First-principles data

Crystal, Symmetry, Method, Result
intermetallic CaHgSn, No. 186, MACE-MPA-0 (machine-learned potential), unit cell volume (6 atoms) 160.9 Å³
barium copper oxide (BaCu2O2), No. 141, HSE06, unit cell volume 333.5 Å³; number of formula units Z 4; volume per atom 16.68 Å³
lithium lutetium niobium oxide (LiLu2NbO6), No. 14, r2SCAN, cell volume 231.2 Å³; number of atoms in the cell 20; volume per atom 11.56 Å³
Y3Ru2Sn3, C2/m, r2SCAN, unit cell volume 379.8 Å³; number of formula units Z 2; volume per atom 23.74 Å³
lutetium scandium carbide (Lu3ScC3), No. 9, r2SCAN, conventional cell volume 422.6 Å³; number of atoms in the cell 28
intermetallic Nb2MoAl, No. 131, MS1, volume of the unit cell (16 atoms) 267.9 Å³; volume per atom 16.74 Å³
PbTiO2S, No. 123, PBE, unit-cell volume (5 atoms) 78.44 Å³
ytterbium platinum antimonide (YbPt2Sb), No. 194, PBE, cell volume 165.3 Å³; number of atoms in the cell 8